Calculated properties

At the HSE06 with spin–orbit coupling level, positive charge carriers (holes) in KMgBO3 (space group P2_13) (remark: The holes are so heavy that they may hop rather than move in bands, which the calculation assumes) shows a thermoelectric power (TEP) at 300 K with doping of 1e+18 per cubic centimetre of 793 μV K⁻¹, a thermoelectric power (TEP) at 300 K with doping of 1e+19 per cubic centimetre of 595 μV K⁻¹, a thermoelectric power (TEP) at 300 K with doping of 1e+20 per cubic centimetre of 396 μV K⁻¹ and a thermoelectric power (TEP) at 300 K with doping of 1e+21 per cubic centimetre of 192 μV K⁻¹.

According to HSE06 with spin–orbit coupling, positive charge carriers (holes) in CaSc2O4 (calcium scandium oxide) (space group Pnma) has a thermoelectric power (TEP) at 300 K with doping of 1e+18 per cubic centimetre of 621 μV K⁻¹, a thermoelectric power (TEP) at 300 K with doping of 1e+19 per cubic centimetre of 423 μV K⁻¹, a thermoelectric power (TEP) at 300 K with doping of 1e+20 per cubic centimetre of 234 μV K⁻¹ and a thermoelectric power (TEP) at 300 K with doping of 1e+21 per cubic centimetre of 92 μV K⁻¹.

According to r2SCAN with spin–orbit coupling, positive charge carriers (holes) in Ba2Ca2Bi2Se (space group I4/mmm) (remark: The undoped crystal's own electrons and holes change the coefficient by 10 μV/K or more up to 10¹⁸ per cm³ at 600 K and up to 10¹⁹ at 900 K, and the second set's often at heavier doping and lower temperature too. Those values hang on the gap, and on giving electrons and holes the same relaxation time. r2SCAN usually makes a gap too narrow. HSE06 gives these bands a gap of 0.45 eV) has a thermoelectric power (TEP) at 300 K with doping of 1e+18 per cubic centimetre of 400 μV K⁻¹, a thermoelectric power (TEP) at 300 K with doping of 1e+19 per cubic centimetre of 218 μV K⁻¹, a thermoelectric power (TEP) at 300 K with doping of 1e+20 per cubic centimetre of 77 μV K⁻¹ and a thermoelectric power (TEP) at 300 K with doping of 1e+21 per cubic centimetre of 12 μV K⁻¹.

According to HSE06 with spin–orbit coupling, free carriers (electrons) in D022 niobium trialuminide has a thermoelectric power (TEP) at 300 K with doping of 1e+18 per cubic centimetre of -6 μV K⁻¹, a thermoelectric power (TEP) at 300 K with doping of 1e+19 per cubic centimetre of -6 μV K⁻¹, a thermoelectric power (TEP) at 300 K with doping of 1e+20 per cubic centimetre of -6 μV K⁻¹ and a thermoelectric power (TEP) at 300 K with doping of 1e+21 per cubic centimetre of -14 μV K⁻¹.

According to HSE06 with spin–orbit coupling, electrons in SrPS4 (space group P-1) has a thermoelectric power (TEP) at 300 K with doping of 1e+18 per cubic centimetre of -644 μV K⁻¹, a thermoelectric power (TEP) at 300 K with doping of 1e+19 per cubic centimetre of -447 μV K⁻¹, a thermoelectric power (TEP) at 300 K with doping of 1e+20 per cubic centimetre of -260 μV K⁻¹ and a thermoelectric power (TEP) at 300 K with doping of 1e+21 per cubic centimetre of -93 μV K⁻¹.

According to r2SCAN with spin–orbit coupling, positive charge carriers (holes) in PbC4NH5S2 (space group P-1) has a thermoelectric power (TEP) at 300 K with doping of 1e+18 per cubic centimetre of 590 μV K⁻¹, a thermoelectric power (TEP) at 300 K with doping of 1e+19 per cubic centimetre of 393 μV K⁻¹, a thermoelectric power (TEP) at 300 K with doping of 1e+20 per cubic centimetre of 208 μV K⁻¹ and a thermoelectric power (TEP) at 300 K with doping of 1e+21 per cubic centimetre of 61 μV K⁻¹.

According to r2SCAN with spin–orbit coupling, positive charge carriers (holes) in Sr3TeSe2 (space group P-3m1) has a thermoelectric power (TEP) at 300 K with doping of 1e+18 per cubic centimetre of 435 μV K⁻¹, a thermoelectric power (TEP) at 300 K with doping of 1e+19 per cubic centimetre of 245 μV K⁻¹, a thermoelectric power (TEP) at 300 K with doping of 1e+20 per cubic centimetre of 96 μV K⁻¹ and a thermoelectric power (TEP) at 300 K with doping of 1e+21 per cubic centimetre of 31 μV K⁻¹.

According to HSE06 with spin–orbit coupling, free carriers (electrons) in Sr2HfSnO6 (space group P2_1/c) has a thermoelectric power (TEP) at 300 K with doping of 1e+18 per cubic centimetre of -374 μV K⁻¹, a thermoelectric power (TEP) at 300 K with doping of 1e+19 per cubic centimetre of -186 μV K⁻¹ and a thermoelectric power (TEP) at 300 K with doping of 1e+20 per cubic centimetre of -57 μV K⁻¹.

At the r2SCAN with spin–orbit coupling level, free carriers (electrons) in Cs3PdH5 (space group P4/mbm) shows a thermoelectric power (TEP) at 300 K with doping of 1e+18 per cubic centimetre of -557 μV K⁻¹, a thermoelectric power (TEP) at 300 K with doping of 1e+19 per cubic centimetre of -359 μV K⁻¹, a thermoelectric power (TEP) at 300 K with doping of 1e+20 per cubic centimetre of -172 μV K⁻¹ and a thermoelectric power (TEP) at 300 K with doping of 1e+21 per cubic centimetre of -63 μV K⁻¹.

According to r2SCAN with spin–orbit coupling, free carriers (electrons) in TeSe2O6 (space group P2_1/c) has a thermoelectric power (TEP) at 300 K with doping of 1e+18 per cubic centimetre of -415 μV K⁻¹, a thermoelectric power (TEP) at 300 K with doping of 1e+19 per cubic centimetre of -227 μV K⁻¹, a thermoelectric power (TEP) at 300 K with doping of 1e+20 per cubic centimetre of -99 μV K⁻¹ and a thermoelectric power (TEP) at 300 K with doping of 1e+21 per cubic centimetre of -54 μV K⁻¹.

According to r2SCAN with spin–orbit coupling, free carriers (electrons) in Sr2CaIn2As4 (space group C2/m) (remark: The undoped crystal's own electrons and holes change the coefficient by 10 μV/K or more up to 10¹⁸ per cm³ at 600 K and up to 10¹⁹ at 900 K, and the second set's often at heavier doping and lower temperature too. Those values hang on the gap, and on giving electrons and holes the same relaxation time. r2SCAN usually makes a gap too narrow. HSE06 gives these bands a gap of 0.73 eV) has a thermoelectric power (TEP) at 300 K with doping of 1e+18 per cubic centimetre of -401 μV K⁻¹, a thermoelectric power (TEP) at 300 K with doping of 1e+19 per cubic centimetre of -210 μV K⁻¹, a thermoelectric power (TEP) at 300 K with doping of 1e+20 per cubic centimetre of -79 μV K⁻¹ and a thermoelectric power (TEP) at 300 K with doping of 1e+21 per cubic centimetre of -19 μV K⁻¹.

According to r2SCAN with spin–orbit coupling, holes in SeO2 (space group P42/mbc) has a thermoelectric power (TEP) at 300 K with doping of 1e+18 per cubic centimetre of 624 μV K⁻¹, a thermoelectric power (TEP) at 300 K with doping of 1e+19 per cubic centimetre of 427 μV K⁻¹, a thermoelectric power (TEP) at 300 K with doping of 1e+20 per cubic centimetre of 235 μV K⁻¹ and a thermoelectric power (TEP) at 300 K with doping of 1e+21 per cubic centimetre of 82 μV K⁻¹.